{"formula": "RbLi2BrCl2", "sg": "No. 71", "xc": "PBEsol", "unit-cell volume (12 atoms) [Å³]": 285.8, "volume per atom [Å³]": 23.81}
{"formula": "barium thorium oxide (Ba2ThO4)", "sg": "No. 55", "xc": "r2SCAN", "conventional cell volume (14 atoms) [Å³]": 270.3, "volume per atom [Å³]": 19.31}
{"formula": "hafnium tungsten oxide (HfW2O8)", "sg": "No. 164", "xc": "LDA", "remark": "doubtful: it relaxed to a cell whose proportions differ from the given one's by over 8%", "volume of the unit cell (Z = 1) [Å³]": 168.2}
{"formula": "CsH2I", "sg": "No. 59", "xc": "LDA", "cell volume V [Å³]": 219.1, "number of atoms in the cell": 8}
{"formula": "intermetallic PtCu3", "sg": "No. 139", "xc": "r2SCAN", "volume of the conventional unit cell (8 atoms) [Å³]": 100.2}
{"formula": "zirconium telluride (ZrTe3)", "sg": "No. 11", "xc": "r²SCAN+D4", "unit cell volume (Z = 2) [Å³]": 239.2}
{"formula": "YMg2Ni", "sg": "Cmcm", "xc": "r2SCAN", "conventional cell volume [Å³]": 346.6, "number of atoms in the cell": 16}
{"formula": "tantalum iron aluminum antimonide (Ta2Fe3AlSb)", "sg": "No. 160", "xc": "r2SCAN", "unit cell volume (hexagonal axes, 21 atoms) [Å³]": 306.8}